Q: What does TPSS give for V_As⁰ (site 2 of 7) in Al₅Ga₂As₇ [R3m] (supercell size: 42 atoms, reference: pure elements) (remark: doubtful: it includes the strain energy of another functional's geometry)?
A: The energy of formation is 3.10 eV.

Q: What does r2SCAN+rVV10 give for Oᵢ⁰ in MnBaS₂O₈ [P321] (supercell size: 36 atoms, reference: pure elements) (remark: doubtful: it includes the strain energy of another functional's geometry)?
A: The energy of formation is 2.01 eV.

Q: What does HSE06 give for Pt_S⁰ (site 5 of 5) in Pt₂Sn₂S₇Te [Cm] (supercell size: 24 atoms, reference: pure elements)?
A: The energy of formation is 1.65 eV.

Q: What does SevenNet-l3i5 (machine-learned potential) give for a neutral Al-on-Mg antisite in MgAl2Se4 [I-4] (56-atom cell, from the pure elements)?
A: The energy of formation is 0.88 eV.

Task: estimate the r²SCAN result for V_Ta⁰ in baddeleyite-type TaON (Ta-rich).
Answer: energy of formation 11.15 eV

Q: What does TM give for V_Al⁰ (4-fold site) in Al₃Ni₂Nb [P4/mmm] (supercell size: 24 atoms, reference: pure elements) (remark: doubtful: it includes the strain energy of another functional's geometry)?
A: The energy of formation is 3.17 eV.

Task: estimate the GGA-PBEsol result for V_Nb⁰ (site 2 of 2) in Nb₃Ta₁₀ [P1̄] (Ta-rich case, periodic cell with 26 atoms).
Answer: energy of formation 3.18 eV

Q: What does GGA-PBEsol give for Ti_Sc⁰ in Pd₂TiSc [P4/mmm] (supercell size: 32 atoms, reference: pure elements)?
A: The energy of formation is 0.88 eV.

Q: What does PET-OMat-S (machine-learned potential) give for As_Al⁰ (site 2 of 3) in Al₃Ga₂P₄As [Imm2] (supercell size: 30 atoms, reference: pure elements)?
A: The energy of formation is 2.38 eV.

Task: estimate the HSE06 result for P_Cu⁰ in CuCoSr₂P₂ [P6̄m2] (supercell size: 24 atoms, reference: pure elements) (remark: doubtful: it includes the strain energy of another functional's geometry).
Answer: energy of formation -0.24 eV

Task: estimate the AM05 result for a neutral Ca interstitial in CaMg8Al4 [C2/m] (26-atom cell, from the pure elements) (remark: doubtful: it includes the strain energy of another functional's geometry).
Answer: energy of formation 1.86 eV

Task: estimate the GGA-PBEsol result for V_P⁰ in Sn₂Cd₂PSb₃ [C2] (supercell size: 32 atoms, reference: pure elements).
Answer: energy of formation 1.34 eV